Computed values

| compound | symmetry | system | method | result |
|---|---|---|---|---|
| V₂PtC | P6₃/mmc | - | r2SCAN+DMFT at 600 K with a fixed double counting | magnetic ions' share of the states at the poorer edge of the gap by DMFT, taken as 0 if there is no gap or a wide band sets it 0.00 % |
| VMn₄B₃ | I4/mcm | double counting: fixed, bands: r2scan, kelvin: 600 | r2SCAN+DMFT at 600 K with a fixed double counting | magnetic ions' share of the states at the poorer edge of the gap by DMFT, taken as 0 if there is no gap or a wide band sets it 0.00 % |
| Fe₂Co₃Sn | P-3m1 | double counting: fixed, bands: pbesol, kelvin: 600 | PBEsol+DMFT at 600 K with a fixed double counting | magnetic ions' share of the states at the poorer edge of the gap by DMFT, taken as 0 if there is no gap or a wide band sets it 0.00 %; mean lasting moment of the Fe atoms by DMFT 2.60 μB |
| YMoO₃ | Pnma | u: 3.5, double counting: following, bands: r2scan, kelvin: 600 | r2SCAN+DMFT at 600 K with U = 3.5 eV | magnetic ions' share of the states at the poorer edge of the gap by DMFT, taken as 0 if there is no gap or a wide band sets it 79 % |
| CsNi₃S₄ | P6/mmm | double counting: fixed, kelvin: 600 | PBEsol+DMFT at 600 K with a fixed double counting | magnetic ions' share of the states at the poorer edge of the gap by DMFT, taken as 0 if there is no gap or a wide band sets it 0.00 % |
| NiSe₂ | Pnma | double counting: fixed, bands: r2scan, kelvin: 600 | r2SCAN+DMFT at 600 K with a fixed double counting | magnetic ions' share of the states at the poorer edge of the gap by DMFT, taken as 0 if there is no gap or a wide band sets it 0.00 % |
| Cr2AlC MAX phase | P63/mmc | u: 3.0, double counting: fixed, bands: pbesol, kelvin: 600 | PBEsol+DMFT at 600 K with U = 3 eV and a fixed double counting | magnetic ions' share of the states at the poorer edge of the gap by DMFT, taken as 0 if there is no gap or a wide band sets it 0.00 % |
| D019 Co₃Pt | - | - | r2SCAN+DMFT at 600 K with a fixed double counting | magnetic ions' share of the states at the poorer edge of the gap by DMFT, taken as 0 if there is no gap or a wide band sets it 0.00 %; mean lasting moment of the Co atoms by DMFT 0.84 μB |